Computed values

compound & space group & theory & remark & energy per atom referenced to the NiAs-type structure [meV/atom] \\
\hline
tetragonal ScTe & P4/nmm & WC & doubtful: it includes the strain energy of another functional's geometry & 48.80 \\